Formula; Space group; Method; Result
Ga2MgSiN4; I-42m; r²SCAN+rVV10; "volume of the conventional unit cell 174.2 Å³; number of atoms in the cell 16; volume per atom 10.89 Å³"
In2AsP; P3m1; GGA-PBEsol; "volume of the conventional unit cell (12 atoms) 321.7 Å³; volume per atom 26.81 Å³"
InCuTe2; Pmn21; SCAN; volume of the conventional unit cell (Z = 2) 238.4 Å³
Cu3V; Pm-3m; WC; "volume of the conventional unit cell 49.23 Å³; number of formula units Z 1"
CdSbSe3; R-3; DFT-LDA; "volume of the conventional unit cell (hexagonal axes, 30 atoms) 790.8 Å³; volume per atom 26.36 Å³"
Fr2N2Br; C2/m; r²SCAN+rVV10; "volume of the conventional unit cell (Z = 2) 306.7 Å³; volume per atom 30.67 Å³"
Zr3TiS8; R-3m; HSE06+D3; "volume of the conventional unit cell (hexagonal axes) 819.7 Å³; number of formula units Z 3; volume per atom 22.77 Å³"
SiO2; P212121; non-SCC DFTB (tight binding); "volume of the conventional unit cell 324.3 Å³; number of formula units Z 8"
PbSnSSe; R3m; GGA-PBE; "volume of the conventional unit cell (hexagonal axes, 12 atoms) 330.9 Å³; volume per atom 27.58 Å³"
Cu2CaSi2; I4/mmm; GGA-PBE; "volume of the conventional unit cell 163.4 Å³; number of atoms in the cell 10"
beta-W-type InNb3; -; GGA-PBEsol; volume of the conventional unit cell (Z = 2) 145.4 Å³
LaCu2Ga; P63/mmc; PET-OMat-S (machine-learned potential); "volume of the conventional unit cell 156.5 Å³; number of atoms in the cell 8; volume per atom 19.56 Å³"
TaBe3N3; P-6m2; GGA-PBE; "volume of the conventional unit cell 56.00 Å³; number of formula units Z 1"
Zr4CeN5; R-3m; GGA-PBE; "volume of the conventional unit cell (hexagonal axes) 383.4 Å³; number of atoms in the cell 30"
BaAl2O(BO3)2; R32; r²SCAN; "volume of the conventional unit cell (hexagonal axes) 535.7 Å³; number of atoms in the cell 36"
LaPbTlF6; Imm2; r²SCAN; "volume of the conventional unit cell 325.4 Å³; number of formula units Z 2"